Calculations on LiAgThSe3 (space group Cmcm) with r²SCAN+rVV10 yield a mh* along b of 0.34 m_0, a mh* (∥ c) of 1.8 m_0 and a mh* (∥ a) of 2.3 m_0.
With DFT (r2SCAN), we obtain for CsRhF4 (space group P-1) an effective mass of holes in a direction inclined at 10° to [1−1−1] of 18 m_0 and an effective mass of holes in a direction inclined at 17° to [111] of 20 m_0.
With DFT (r2SCAN), we obtain for beta-thulium pyrosilicate a hole eff. mass (31° from a) of 1.8 m_0, a hole effective mass at 31° from the normal to the ab plane of 5.9 m_0 and a mh* along b of 6.2 m_0.
With DFT (r2SCAN), we obtain for Be3WN4 (space group Pmn2_1) a mh* along b of 1.4 m_0, a mh* (∥ a) of 1.6 m_0 and a mh* (∥ c) of 2.5 m_0.
Calculations on tetragonal terbium digermanate with DFT (r2SCAN) yield an ab-plane hole mass of 9.0 m_0 and a mh* (∥ c) of 18 m_0.
Calculations on V3Sb(PO4)4 (space group Pm) with r²SCAN+U yield a mh* (∥ a) of 4.7 m_0 and a mh* along b of 16 m_0.
With DFT (r2SCAN), we obtain for Ba6Sc2Ti4O17 (space group P6_3/mmc) an ab-plane hole mass of 1.9 m_0.
Calculations on V2O4F (space group Cc) with r²SCAN+U yield a mh* along b of 20 m_0 and a hole eff. mass (8° from a) of 27 m_0.
Calculations on potassium lithium tungstate (KLiWO4) (space group Cc) with DFT (r2SCAN) yield a mh at 3° to [001] of 4.0 m_0, a mh* along b of 19 m_0 and a hole effective mass mh* at 3° from the (100) normal of 27 m_0.
Calculations on KSr3IrO6 (space group R-3c) with DFT (r2SCAN) yield an ab-plane hole mass of 2.9 m_0 and a mh* (∥ c) of 1.7 m_0.
With r²SCAN+rVV10, we obtain for Ba13Sn8Si6As22 (space group I-42m) an ab-plane hole mass of 2.2 m_0 and a mh* (∥ c) of 4.8 m_0.
With DFT (r2SCAN), we obtain for Rb3Ru2O6 (space group R3) a mh* (∥ c) of 6.7 m_0.
With r²SCAN+rVV10, we obtain for Ba4Sb2SiSe11 (space group Cmc2_1) a mh* (∥ a) of 0.50 m_0, a mh* (∥ c) of 1.2 m_0 and a mh* along b of 10 m_0.
With DFT (r2SCAN), we obtain for K3EuV2O8 (space group P2_1/m) a mh* along b of 4.7 m_0.
With r²SCAN+rVV10, we obtain for Cs4BeSb2 (space group R-3m) an ab-plane hole mass of 2.0 m_0 and a mh* (∥ c) of 1.5 m_0.
Calculations on Sr3P14 (space group P2_1/c) with DFT (r2SCAN) yield a hole effective mass mh* at 8° from the (100) normal of 1.8 m_0, a mh at 8° to [001] of 2.8 m_0 and a mh* along b of 2.9 m_0.